First-principles data

VMoGaC [#164] / DFT (r2SCAN) / mean interband ε2 from 800 to 2500 nm: 29
La4ZnGa2 [R-3m] / DFT (r2SCAN) / mean interband ε2 from 800 to 2500 nm: 38
NiPtGe2 [#11] / DFT (r2SCAN) / mean interband ε2 from 800 to 2500 nm: 26
Cu5Au4Al [#2] / DFT (r2SCAN) / mean interband ε2 from 800 to 2500 nm: 30
ScNbCo2 [#123] / DFT (r2SCAN) / mean interband ε2 from 800 to 2500 nm: 20
BaAu5Ge2 [Immm] / DFT (r2SCAN) / mean interband ε2 from 800 to 2500 nm: 25
BaRuSi [Cmcm] / r2SCAN+rVV10 / mean interband ε2 from 800 to 2500 nm: 17
LaOsSi3 [#107] / DFT (r2SCAN) / mean interband ε2 from 800 to 2500 nm: 24
Ba2Rh2In [#71] / DFT (r2SCAN) / mean interband ε2 from 800 to 2500 nm: 24
Sr2Al2Ge2P [#12] / DFT (r2SCAN) / mean interband ε2 from 800 to 2500 nm: 8.0
ScZrIn2 [P4/mmm] / DFT (r2SCAN) / mean interband ε2 from 800 to 2500 nm: 21
ZrAg2Zn9 [#166] / DFT (r2SCAN) / mean interband ε2 from 800 to 2500 nm: 39
Y2MgPt3Si4 [#115] / DFT (r2SCAN) / mean interband ε2 from 800 to 2500 nm: 25
Y6Bi2AsTe3 [#12] / r2SCAN+rVV10 / mean interband ε2 from 800 to 2500 nm: 13
Dy2Rh3Si5 [Ibam] / DFT (r2SCAN) / mean interband ε2 from 800 to 2500 nm: 32
Y2Bi [#139] / r2SCAN+rVV10 / mean interband ε2 from 800 to 2500 nm: 17